hexagonal Ba3As2P (P-62m, hexagonal)
functional: r²SCAN + SOC
remark: The undoped crystal's own electrons and holes change the coefficient by 10 μV/K or more up to 10¹⁸ per cm³ at 600 K and up to 10²⁰ at 900 K, and the second set's often at heavier doping and lower temperature too. Those values, of which some even have their sign reversed, hang on the gap, and on giving electrons and holes the same relaxation time. r2SCAN usually makes a gap too narrow. HSE06 gives these bands a gap of 0.91 eV
Seebeck coefficient along a at zero doping and T = 600 K: -331 μV/K
Seebeck coefficient along a at zero doping and T = 900 K: -229 μV/K
Seebeck coefficient along c at zero doping and T = 300 K: -734 μV/K
Seebeck coefficient along c at zero doping and T = 600 K: -515 μV/K
Seebeck coefficient along c at zero doping and T = 900 K: -393 μV/K